DFT results

| Formula | Symmetry | Method | Result |
|---|---|---|---|
| Hf4C2TeS | P-6m2 | r2SCAN meta-GGA | C-site Vzz 0.23 ×10²¹ V/m²; electric field gradient asymmetry η at the carbon nucleus 0.00; Te-site Vzz 16.2 ×10²¹ V/m²; electric field gradient asymmetry η at the tellurium nucleus 0.00; S-site Vzz 2.08 ×10²¹ V/m²; electric field gradient asymmetry η at the sulfur nucleus 0.00 |
| Cs7TaAs4 | Pmn2_1 | r2SCAN+rVV10 | Ta-site Vzz -4.21 ×10²¹ V/m²; electric field gradient asymmetry η at the tantalum nucleus 0.94; abs(CQ) for Ta 322 MHz; highest Ta NQR frequency 62.5 MHz |
| LaMgPtZn2 | Imm2 | r2SCAN meta-GGA | La-site Vzz 8.34 ×10²¹ V/m²; electric field gradient asymmetry η at the lanthanum nucleus 0.33; abs(CQ) for La 41.5 MHz; highest La NQR frequency 8.80 MHz; Mg-site Vzz -0.87 ×10²¹ V/m²; electric field gradient asymmetry η at the magnesium nucleus 0.88 |
| Zr5Ga2C3 | R-3m | r2SCAN meta-GGA | Ga-site Vzz -17.1 ×10²¹ V/m²; electric field gradient asymmetry η at the gallium nucleus 0.00; abs(CQ) for Ga 70.8 MHz; highest Ga NQR frequency 35.4 MHz |
| Zr5Zn4Si4 | I4/m | r2SCAN meta-GGA | Zn-site Vzz -2.22 ×10²¹ V/m²; electric field gradient asymmetry η at the zinc nucleus 0.98; abs(CQ) for Zn 6.55 MHz; highest Zn NQR frequency 1.74 MHz; Si-site Vzz 1.89 ×10²¹ V/m²; electric field gradient asymmetry η at the silicon nucleus 0.75 |
| Co2Al | Cmmm | r2SCAN meta-GGA | Al-site Vzz -0.30 ×10²¹ V/m²; electric field gradient asymmetry η at the aluminum nucleus 0.21; abs(CQ) for Al 1.08 MHz; highest Al NQR frequency 0.322 MHz |
| YCr2Si2C | P4/mmm | r2SCAN meta-GGA | Si-site Vzz 1.16 ×10²¹ V/m²; electric field gradient asymmetry η at the silicon nucleus 0.00; C-site Vzz 2.66 ×10²¹ V/m²; electric field gradient asymmetry η at the carbon nucleus 0.00 |
| MgV4O4(PO4)4 | P-1 | r2SCAN+U | Mg-site Vzz 1.32 ×10²¹ V/m²; electric field gradient asymmetry η at the magnesium nucleus 0.59; abs(CQ) for Mg 6.35 MHz; highest Mg NQR frequency 1.80 MHz |
| AgHg2BSe4 | I-4 | r2SCAN+rVV10 | Se-site Vzz 18.2 ×10²¹ V/m²; electric field gradient asymmetry η at the selenium nucleus 0.86 |
| AcCr4Se8 | R-3m | r2SCAN+rVV10 | Ac-site Vzz -21.0 ×10²¹ V/m²; electric field gradient asymmetry η at the actinium nucleus 0.00 |
| Ti6SiBi2 | P-62m | r2SCAN meta-GGA | Si-site Vzz -2.10 ×10²¹ V/m²; electric field gradient asymmetry η at the silicon nucleus 0.01; Bi-site Vzz 9.17 ×10²¹ V/m²; electric field gradient asymmetry η at the bismuth nucleus 0.01; abs(CQ) for Bi 93.6 MHz; highest Bi NQR frequency 15.6 MHz |
| Sc4TiPd5 | P4/mmm | r2SCAN meta-GGA | Ti-site Vzz -0.60 ×10²¹ V/m²; electric field gradient asymmetry η at the titanium nucleus 0.00; abs(CQ) for Ti 3.60 MHz; highest Ti NQR frequency 0.770 MHz |
| NbMoRhIr | Pmmm | r2SCAN meta-GGA | Nb-site Vzz 1.33 ×10²¹ V/m²; electric field gradient asymmetry η at the niobium nucleus 0.88; abs(CQ) for Nb 10.3 MHz; highest Nb NQR frequency 1.60 MHz; Mo-site Vzz -1.34 ×10²¹ V/m² |
| HgAu2Se2 | C2/m | r2SCAN+rVV10 | Se-site Vzz 15.8 ×10²¹ V/m²; electric field gradient asymmetry η at the selenium nucleus 0.77 |
| SrRhPdGa2 | P4/nmm | r2SCAN meta-GGA | Pd-site Vzz 7.97 ×10²¹ V/m²; electric field gradient asymmetry η at the palladium nucleus 0.00; abs(CQ) for Pd 127 MHz; highest Pd NQR frequency 38.1 MHz |
| Cs2PdAt2Cl4 | I4/mmm | r2SCAN+rVV10 | Cs-site Vzz 2.95 ×10²¹ V/m²; electric field gradient asymmetry η at the cesium nucleus 0.00; abs(CQ) for Cs 0.245 MHz; highest Cs NQR frequency 0.052 MHz; At-site Vzz 261 ×10²¹ V/m²; electric field gradient asymmetry η at the astatine nucleus 0.00 |